Simulation summary

Formula, Symmetry, Case, Theory, Remark, Result
ordered Cs0.5Na0.5Br, No. 129, on the lattice of CsAgBr2, HSE06 hybrid DFT, -, calculated bandgap 5.23 eV
ZrCu2Ga, No. 225, -, HSE06 hybrid DFT, -, second-order elastic constant C44 65.62 GPa; Poisson's ratio (Voigt–Reuss–Hill average) 0.345; longitudinal wave speed cL in a polycrystal 4.941 km/s; vt (polycrystal) 2.406 km/s; elastic-constant Debye temperature TD 326.6 K
RbTlMnBr6, No. 163, -, r2SCAN+U+rVV10, -, cell volume per atom 34.9 Å³ per atom
TiSn9O20, C2/m, Ti vacancy, r2SCAN with HSE06 band edges, -, (0/1+) thermodynamic transition level above the valence band edge 1.35 eV; (0/1+) thermodynamic transition level below the conduction band edge 1.92 eV; (4-/3-) thermodynamic transition level above the valence band edge 2.46 eV; (4-/3-) thermodynamic transition level below the conduction band edge 0.81 eV
Mn2AuSe4, No. 227, -, r2SCAN meta-GGA, "metallic, and in good metals electrons carry most of the heat", K/G 4.83; longitudinal speed of sound 3.67 km/s; shear-wave speed cs 1.48 km/s; average elastic wave velocity vm 1.68 km/s; Debye temperature 178 K; minimum lattice thermal conductivity κ_min 0.47 W m-1 K-1
monolayer CdCl2 stacked on monolayer SnSb2Te4, -, -, r2SCAN+rVV10, -, binding energy per unit area 10.5 meV/Å²; interlayer separation 3.60 Å; interface dipole -0.0380 eV
HgGa4As4S, No. 160, "(11-20) facet, 6.0 Å film", HLE17, -, surface ionization potential 6.46 eV
SbSe2, -, "neutral antimony antisite on the selenium site (Sb_Se) in a sheet, 48-atom cell", DFT (PBEsol), doubtful, E_vac − EF 5.18 eV
CaInBr3, R3m, on the lattice of CaInCl3, HSE06 hybrid DFT, -, calculated bandgap 4.28 eV
TlOs(SO4)2, No. 12, -, r2SCAN meta-GGA, -, electron DOS effective mass 17 m₀; 300 K effective density of conduction-band states NC 1.8e+21 cm^-3; energy separation to the next conduction band of the same spin 1.44 eV; hole effective mass 11 m₀; hole DOS effective mass 8.5 m₀; effective valence band density of states (300 K) 6.2e+20 cm^-3
RbAcMgSe3, No. 11, -, r2SCAN+rVV10, -, distance to the convex hull 70 meV/atom; atomisation energy per atom 4.25 eV per atom; mass density 4.51 g/cc; heat of formation with spin-orbit effects included -1.813 eV per atom
Sr2TiNbO6, No. 12, -, BLYP, -, ΔEf -3.35 eV per atom
Gd11Y5O24, No. 5, "(110) facet, outermost layer GdO2, subsurface O, 2 Y, O, GdO2 and GdO3, from the bulk band edges", r2SCAN meta-GGA, -, conduction band minimum below the vacuum level 0.97 eV
Sr2AcPaSb4, P2/m, -, r2SCAN+rVV10, -, ΔEf -1.14 eV per atom
K3Sm2TbTe6, No. 12, -, r2SCAN+rVV10 shifted to the HSE06 gap, 4f levels left out, calculated absorption onset relative to the band gap 0.89 eV; lowest photon energy with direct absorption coefficient α_dir ≥ 10 μm⁻¹ 2.86 eV; 589 nm absorption coefficient due to k-conserving transitions 0.00 per μm; photovoltaic efficiency limit of a 0.5 μm film from direct optical transitions 4.9 %
Ca2NbN3, C2/c, "N vacancy, site 8f at 0.14 0.44 0.06, in the growth that favours it most", r2SCAN with HSE06 band edges, further charges may be stable, defect formation energy at the valence band maximum (q = +1) -0.98 eV